When orthorhombic B2GaInN4 [Amm2] (+2.4% [010] uniaxial strain) is calculated with PBEsol, the E_strained − E_unstrained is 5.031 meV per atom and the uniaxial stress σ (positive in tension) is 7.050 GPa.

We ran PET-MAD-S 1.6+D3(BJ) (machine-learned potential) on 21R-SiC [R3m] (+6.75% shear strain between [1-100] and [11-20]) and found that its E_strained − E_unstrained is 25.50 meV per atom and its shearing stress (τ) is 12.05 GPa.

When rhombohedral calcium nickel manganese oxide Ca3NiMnO6 [R-3c] (under biaxial strain of -2.4% in the (11-20) plane) is calculated with MACE-MPA-0 (machine-learned potential) (remark: not the ground state), the E_strained − E_unstrained is 10.97 meV per atom and the mean in-plane stress σ_∥ (positive = tensile) is -6.442 GPa.

When rhombohedral chromium hafnium carbide Cr2Hf2C3 [R3m] (under biaxial strain of +2% in the (10-10) plane) is calculated with r2SCAN, the E_strained − E_unstrained is 10.74 meV per atom and the mean in-plane stress σ_∥ (positive = tensile) is 7.351 GPa.

We ran rigid-ion Morse (force field) on ilmenite-type manganese metagermanate [R-3] (under biaxial strain of -1.5% in the (0001) plane) and found that its E_strained − E_unstrained is 6.498 meV per atom and its mean in-plane stress σ_∥ (positive = tensile) is -6.715 GPa.

When Ba5SnS6 [C2/m] (-1.5% biaxial strain in the (100) plane) is calculated with r2SCAN, the E_strained − E_unstrained is 3.408 meV per atom and the mean in-plane stress σ_∥ (positive = tensile) is -1.091 GPa.

When orthorhombic GeO4Si [Cmmm] (under biaxial strain of -0.8% in the (010) plane) is calculated with vdW-DF2, the E_strained − E_unstrained is 2.676 meV per atom and the mean in-plane stress σ_∥ (positive = tensile) is -5.455 GPa.

We ran r2SCAN on ilmenite-type cadmium metastannate (-1% [11-20] uniaxial strain) and found that its E_strained − E_unstrained is 0.714 meV per atom and its uniaxial stress σ (positive in tension) is -1.744 GPa.

When trigonal tin lead silicide Sn3Pb2Si3 [P3m1] (under biaxial strain of +1% in the (10-10) plane) is calculated with optPBE-vdW, the E_strained − E_unstrained is 1.626 meV per atom.

We ran PET-MAD-S 1.6 (machine-learned potential) on SnGe3 [P-4m2] (+1.12% shear strain between [110] and [001]) and found that its E_strained − E_unstrained is 0.371 meV per atom and its shearing stress (τ) is 0.402 GPa.

We ran r²SCAN+D3(BJ) on orthorhombic cesium rubidium magnesium bromide CsRb2MgBr5 [Immm] ((100)-plane biaxial strain: +1.5%, cell clamped out of plane) and found that its E_strained − E_unstrained is 2.228 meV per atom and its mean in-plane stress σ_∥ (positive = tensile) is 0.623 GPa.

We ran PET-OMAD-S+D3(BJ) (machine-learned potential) on rhombohedral indium tungsten oxide In6WO12 [R-3] (under biaxial strain of -1.5% in the (0001) plane) and found that its E_strained − E_unstrained is 4.660 meV per atom and its mean in-plane stress σ_∥ (positive = tensile) is -4.191 GPa.

We ran PBEsol on In5GaAlN7 [R3m] (-0.5% uniaxial strain along [0001]) and found that its E_strained − E_unstrained is 0.351 meV per atom and its uniaxial stress σ (positive in tension) is -1.777 GPa.

We ran r2SCAN on orthorhombic AsGaInP [Pmm2] (-3.6% [001] uniaxial strain) and found that its E_strained − E_unstrained is 7.060 meV per atom and its uniaxial stress σ (positive in tension) is -2.447 GPa.

When monoclinic Al2Co3NiPtTi3 [Cm] (-2.4% [010] uniaxial strain) is calculated with MACE-MPA-0 (machine-learned potential), the E_strained − E_unstrained is 2.567 meV per atom and the uniaxial stress σ (positive in tension) is -2.148 GPa.

When rhombohedral VMnCo4Ga2 intermetallic [R-3m] (under biaxial strain of +3% in the (0001) plane) is calculated with PET-OMat-S (machine-learned potential), the E_strained − E_unstrained is 22.50 meV per atom and the mean in-plane stress σ_∥ (positive = tensile) is 9.596 GPa.

When rhombohedral barium thallium niobium oxide Ba2TlNbO6 [R-3] (+1.6% [0001] uniaxial strain, lateral dimensions fixed) is calculated with PBEsol, the E_strained − E_unstrained is 2.349 meV per atom and the uniaxial stress σ (positive in tension) is 3.140 GPa.

When MnP-type vanadium monosulfide (+0.8% [100] uniaxial strain) is calculated with SevenNet-l3i5 (machine-learned potential), the E_strained − E_unstrained is 0.359 meV per atom and the uniaxial stress σ (positive in tension) is 1.067 GPa.

We ran PBEsol on zincblende beryllium sulfide (-1% [110] uniaxial strain) and found that its E_strained − E_unstrained is 0.778 meV per atom and its uniaxial stress σ (positive in tension) is -1.731 GPa.

When tetragonal Pt4CuZn3 intermetallic [I4/mmm] (under biaxial strain of +3% in the (110) plane) is calculated with PET-OMat-S (machine-learned potential), the E_strained − E_unstrained is 21.12 meV per atom and the mean in-plane stress σ_∥ (positive = tensile) is 7.575 GPa.

We ran r2SCAN on orthorhombic aluminum tetraoxycarbide (Al4CO4) [Cmc2_1] (+1% [010] uniaxial strain) and found that its E_strained − E_unstrained is 0.506 meV per atom and its uniaxial stress σ (positive in tension) is 1.318 GPa.

When tetragonal Ge2Si3Sn [I-4m2] (+2.4% [001] uniaxial strain) is calculated with GFN1-xTB (tight binding), the E_strained − E_unstrained is 3.088 meV per atom and the uniaxial stress σ (positive in tension) is 1.744 GPa.

When tetragonal InSn intermetallic [P4/mmm] (-1% [100] uniaxial strain) is calculated with HSE06 (remark: doubtful: the k-mesh, or the interpolation on it, may be too coarse), the E_strained − E_unstrained is 0.779 meV per atom and the uniaxial stress σ (positive in tension) is -1.063 GPa.

When Ti3C2Si [P63/mmc] (+3% biaxial strain in the (10-10) plane, other dimensions held) is calculated with PET-MAD-S 1.6 (machine-learned potential), the E_strained − E_unstrained is 27.74 meV per atom and the mean in-plane stress σ_∥ (positive = tensile) is 11.61 GPa.

We ran PET-OMat-S (machine-learned potential) on RePd5 [Cmmm] (+2.4% biaxial strain in the (001) plane, other dimensions held) and found that its E_strained − E_unstrained is 20.71 meV per atom and its mean in-plane stress σ_∥ (positive = tensile) is 8.538 GPa.

When SnSi7 [P-4m2] (+1.2% biaxial strain in the (001) plane) is calculated with PBEsol, the E_strained − E_unstrained is 2.789 meV per atom and the mean in-plane stress σ_∥ (positive = tensile) is 1.702 GPa.

When tetragonal Nb2FePtSn2 intermetallic [I-42d] ((100)-plane biaxial strain: +3%, cell clamped out of plane) is calculated with r2SCAN, the E_strained − E_unstrained is 38.48 meV per atom and the mean in-plane stress σ_∥ (positive = tensile) is 10.12 GPa.

When tetragonal beryllium mercury telluride BeHg4Te5 [I-4] (under biaxial strain of +0.8% in the (001) plane) is calculated with PET-OMat-S (machine-learned potential), the E_strained − E_unstrained is 0.525 meV per atom and the mean in-plane stress σ_∥ (positive = tensile) is 0.320 GPa.

When tetragonal CoRuCuAl2 intermetallic [P4mm] ([001], [100] shear strain component = +1.8%) is calculated with PET-MAD-S 1.6 (machine-learned potential), the E_strained − E_unstrained is 1.606 meV per atom and the shearing stress (τ) is 2.348 GPa.

When triclinic AgAuBr2Cl2 [P-1] (under biaxial strain of -4.5% in the (001) plane) is calculated with rVV10, the E_strained − E_unstrained is 8.993 meV per atom and the mean in-plane stress σ_∥ (positive = tensile) is -1.317 GPa.

We ran PET-OMat-S (machine-learned potential) on trigonal SSn6Te5 [P-3m1] ((10-10)-plane biaxial strain: -4.5%, cell clamped out of plane) and found that its E_strained − E_unstrained is 41.34 meV per atom and its mean in-plane stress σ_∥ (positive = tensile) is -5.251 GPa.

We ran r2SCAN on rhombohedral Cd4HgSeTe4 [R3m] (under biaxial strain of +0.75% in the (0001) plane) and found that its E_strained − E_unstrained is 0.874 meV per atom and its mean in-plane stress σ_∥ (positive = tensile) is 0.546 GPa.